Computed values

NbPd2Te3 (P21/m) by r2SCAN+rVV10 → states at Fermi level with spin-orbit coupling 0.49 per eV per atom
La₇Bi₂SbN₂ (I4/mmm, no. 139) by r2SCAN+rVV10 → states at Fermi level with spin-orbit coupling 0.80 per eV per atom
RbMnPaS3 (Cmcm) by r2SCAN+rVV10 → states at Fermi level with spin-orbit coupling 0.19 per eV per atom
W2IrB2 (P4/mbm) by r²SCAN → states at Fermi level with spin-orbit coupling 0.29 per eV per atom, cohesive energy with spin-orbit coupling 7.09 eV/atom
SrMg₂Zn₂Sn₂ (R3̄m, no. 166) by r²SCAN → states at Fermi level with spin-orbit coupling 0.18 per eV per atom
PtInGa₄ (P2₁/m, no. 11) by r²SCAN → states at Fermi level with spin-orbit coupling 0.30 per eV per atom
CaLaNi₆Pt₂B₂ (P6/mmm, no. 191) by r²SCAN → states at Fermi level with spin-orbit coupling 0.28 per eV per atom, cohesive energy with spin-orbit coupling 5.21 eV/atom
MgIn₂Po₄ (I4̄2m, no. 121) by r2SCAN+rVV10 → states at Fermi level with spin-orbit coupling 0.002 per eV per atom
Nb3Rh3Pt2 (Pmmm) by r²SCAN → states at Fermi level with spin-orbit coupling 0.58 per eV per atom, cohesive energy with spin-orbit coupling 6.25 eV/atom
Sc₂SbN (P4/nmm, no. 129) by r²SCAN → states at Fermi level with spin-orbit coupling 0.10 per eV per atom
Rb3NaMg2Pb2 (Pm) by r²SCAN → states at Fermi level with spin-orbit coupling 0.016 per eV per atom
Sc2HfAl (P4/mmm) by r²SCAN → states at Fermi level with spin-orbit coupling 0.97 per eV per atom, cohesive energy with spin-orbit coupling 4.61 eV/atom